{"compound": "half-Heusler MgCuBi", "space_group": "#216", "method": "DFT (LDA)", "unit cell volume (Z = 4) [Å³]": 245.7}
{"compound": "Sr2InO3H", "space_group": "I4mm", "method": "MACE-MPA-0 (machine-learned potential)", "unit cell volume (14 atoms) [Å³]": 226.7}
{"compound": "Ag3Cu2", "space_group": "#123", "method": "DFT-r2SCAN", "unit cell volume (10 atoms) [Å³]": 149.6}
{"compound": "ordered Sn0.5Ge0.5O2", "space_group": "#14", "method": "DFT-r2SCAN", "unit cell volume [Å³]": 117.5, "number of atoms in the cell": 12}
{"compound": "ordered Ga0.5Al0.5As", "space_group": "#156", "method": "r2SCAN+rVV10", "unit cell volume [Å³]": 90.52, "number of atoms in the cell": 4}
{"compound": "Co10NiPtAl4", "space_group": "#44", "method": "SevenNet-l3i5 (machine-learned potential)", "unit cell volume [Å³]": 375.7, "number of formula units Z": 2}
{"compound": "spinel mercury chromium sulfide", "method": "LAK", "unit cell volume [Å³]": 1144, "number of atoms in the cell": 56}
{"compound": "HfZrC", "space_group": "C2/m", "method": "DFT-r2SCAN", "unit cell volume (12 atoms) [Å³]": 201.8}
{"compound": "RuCu3", "space_group": "Pmmm", "method": "DFT (LDA)", "unit cell volume (Z = 1) [Å³]": 46.42, "volume per atom [Å³]": 11.60}
{"compound": "Mn3NiPd2As3", "space_group": "#38", "method": "DFT-r2SCAN", "unit cell volume [Å³]": 274.7, "number of formula units Z": 2}
{"compound": "UPdCu4", "space_group": "#216", "method": "vdW-DF-cx", "unit cell volume [Å³]": 335.9, "number of atoms in the cell": 24}
{"compound": "CsGeSe3", "space_group": "#2", "method": "DFT-r2SCAN", "unit cell volume [Å³]": 345.1, "number of atoms in the cell": 10}